Computed values

Sc8N5 (R-3m) by r²SCAN -> E_hull 28 meV/atom, cohesive energy (E_coh) 5.99 eV per atom, Fermi-level density of states 0.48 per eV per atom, band-structure Sommerfeld coefficient γ_band 14.7 mJ/(mol K²), ρ 3.77 g cm⁻³
La2PtCu4Ge3 (P-4m2) by r²SCAN -> E_hull 84 meV/atom, cohesive energy (E_coh) 4.65 eV per atom, Fermi-level density of states 0.40 per eV per atom, band-structure Sommerfeld coefficient γ_band 9.4 mJ/(mol K²), ρ 8.68 g cm⁻³, SOC-corrected formation energy -0.572 eV per atom
Pd6PtGa (P4/mmm) by r²SCAN -> E_hull 28 meV/atom, cohesive energy (E_coh) 4.39 eV per atom, Fermi-level density of states 1.01 per eV per atom, band-structure Sommerfeld coefficient γ_band 18.96 mJ/(mol K²), ρ 12.67 g cm⁻³, SOC-corrected formation energy -0.246 eV per atom
Mn2Co4Zn3 (P-3m1) by r²SCAN -> E_hull 90 meV/atom, cohesive energy (E_coh) 3.34 eV per atom, Fermi-level density of states 0.83 per eV per atom, band-structure Sommerfeld coefficient γ_band 17.73 mJ/(mol K²), ρ 8.32 g cm⁻³
Ca2PdSb2 (C2/m) by r2SCAN+rVV10 -> E_hull 54 meV/atom, cohesive energy (E_coh) 3.88 eV per atom, Fermi-level density of states 0.50 per eV per atom, band-structure Sommerfeld coefficient γ_band 5.90 mJ/(mol K²), ρ 5.62 g cm⁻³, SOC-corrected formation energy -0.988 eV per atom
La3YCo (C2/m) by r²SCAN -> E_hull 46 meV/atom, cohesive energy (E_coh) 4.13 eV per atom, Fermi-level density of states 1.01 per eV per atom, band-structure Sommerfeld coefficient γ_band 11.85 mJ/(mol K²), ρ 5.89 g cm⁻³
Y5PtAg4 (P4/mmm) by r²SCAN -> E_hull 15 meV/atom, cohesive energy (E_coh) 4.29 eV per atom, Fermi-level density of states 0.60 per eV per atom, band-structure Sommerfeld coefficient γ_band 14.1 mJ/(mol K²), ρ 7.65 g cm⁻³, SOC-corrected formation energy -0.514 eV per atom
Na2CaIrO4 (P2/m) by r²SCAN -> E_hull 47 meV/atom, cohesive energy (E_coh) 4.64 eV per atom, Fermi-level density of states 0.21 per eV per atom, band-structure Sommerfeld coefficient γ_band 4.00 mJ/(mol K²), ρ 5.93 g cm⁻³, SOC-corrected formation energy -1.818 eV per atom
ZrTa5Nb4 (P4/mmm) by r²SCAN -> E_hull 49 meV/atom, cohesive energy (E_coh) 7.08 eV per atom, Fermi-level density of states 1.29 per eV per atom, band-structure Sommerfeld coefficient γ_band 30.4 mJ/(mol K²), ρ 12.25 g cm⁻³, SOC-corrected formation energy 0.042 eV per atom
Y2MnIr3 (R-3m) by r²SCAN -> E_hull 0.0 meV/atom, cohesive energy (E_coh) 6.30 eV per atom, Fermi-level density of states 0.52 per eV per atom, band-structure Sommerfeld coefficient γ_band 7.44 mJ/(mol K²), ρ 12.62 g cm⁻³, SOC-corrected formation energy -0.828 eV per atom
Co3Rh2Pt2 (C2/m) by r²SCAN -> E_hull 38 meV/atom, cohesive energy (E_coh) 5.26 eV per atom, Fermi-level density of states 0.94 per eV per atom, band-structure Sommerfeld coefficient γ_band 15.61 mJ/(mol K²), ρ 13.89 g cm⁻³, SOC-corrected formation energy -0.051 eV per atom
Sn2BiAs (R-3m) by r2SCAN+rVV10 -> E_hull 80 meV/atom, cohesive energy (E_coh) 3.11 eV per atom, Fermi-level density of states 0.45 per eV per atom, band-structure Sommerfeld coefficient γ_band 4.20 mJ/(mol K²), ρ 7.98 g cm⁻³, SOC-corrected formation energy 0.025 eV per atom